Computed values

K₂SrSnSe₄ (I4̄2m); r2SCAN+rVV10; energy separation between the two highest valence bands: 0.08 eV
HfZrAuN (Cmcm); DFT (r2SCAN); maximum ρλ over the transport axes: 48.2 ×10⁻¹⁶ Ω m²
Mg₂SiGeP₃Bi (P1); DFT (PBEsol); E_form: -0.20 eV per atom
Cs₂SCl₄ (I4/mmm); r2SCAN+rVV10; E_form: -1.44 eV per atom
CsRb3Na2I6 (C2/m); r2SCAN+rVV10; absolute value of eQV_zz/h at the sodium nucleus: 0.513 MHz; highest ν_NQR(Na): 0.281 MHz
berthierite (FeSb₂S₄); DFT (r2SCAN) (remark: without LO-TO splitting); top zone-centre optical mode: 351 cm-1
Mg₆SnO₈ (Fm3̄m), +1.5% biaxial strain in (001), no Poisson relaxation; r2SCAN0; computed smallest direct gap: 6.575 eV
CoPS (P213); r2SCAN+rVV10; mass fraction released as S in the first step: 26.3 %
GaSb/In₀.₁₈₇₅Al₀.₀₆₂₅Ga₀.₇₅Sb heterojunction on GaSb(001); HSE06 + spin-orbit coupling; conduction band offset Ec(In₀.₁₈₇₅Al₀.₀₆₂₅Ga₀.₇₅Sb) − Ec(GaSb): -0.0341 eV; valence band offset Ev(GaSb) − Ev(In₀.₁₈₇₅Al₀.₀₆₂₅Ga₀.₇₅Sb): -0.0408 eV; computed energy gap of GaSb: 0.589 eV; computed energy gap of In₀.₁₈₇₅Al₀.₀₆₂₅Ga₀.₇₅Sb: 0.514 eV
Ba₄Mg₄As₃PO₂ (Amm2); DFT (PBEsol); energy of mixing ΔE_mix (reference states: Ba₂Mg₂As₂O and Ba₂Mg₂P₂O, both in space group I4/mmm): 1.935 meV/atom
Re₂P contact to InAlP₂(001); DFT (r2SCAN); interface energy E_int: 1.40 J/m^2
BaBiO₃ (Pm3̄m); DFT (r2SCAN); rigidity modulus: 64.9 GPa; elastic modulus (E): 165 GPa; transverse contraction ratio: 0.27; calculated density: 7.85 g/cm³; modulus of hydrostatic compression: 122 GPa; universal anisotropy factor AU: 0.24 [measured: BaBiO3 (C2/m): bulk modulus 157 GPa (high-pressure X-ray diffraction); BaBiO3 (orthorhombic): density 7.88 g/cm³]
KCd(NO₂)₃ (R3); DFT (r2SCAN); N–O nearest-neighbor distance: 1.24 Å; Cd–O nearest-neighbor distance: 2.43 Å; K–O nearest-neighbor distance: 2.95 Å
Cs₂MnV₂O₆Br₂ (Cmm2); hybrid DFT (HSE06); largest absolute integrated magnetization in any Mn atomic sphere: 4.08 μB
PtAuIn₄ (P4/mmm); DFT (r2SCAN); reflectivity (450 nm): 65 %; reflectivity (550 nm): 48 %; reflectivity (633 nm): 62 %; reflectivity (650 nm): 65 %
CaMg₃O₈ (R3̄); HSE06+BSE; binding energy of the lowest zero-momentum exciton: 2.897 eV; real part of the complex refractive index at 589 nm with excitonic effects: 1.773